Computed values

Within DFT (PBEsol), rhombohedral SnGeSTe (space group R3m) (+1.6% biaxial strain in the (0001) plane) is found to have a relative change in the (0001) interplanar spacing of -1.732 %. orthorhombic CdSnAsP (space group I212121) was studied in HSE06+SOC, where its σ/τ (undoped, 600 K) equals 0.0020 ×10¹⁸ per Ω m s and its σ/τ (undoped, 900 K) equals 0.043 ×10¹⁸ per Ω m s.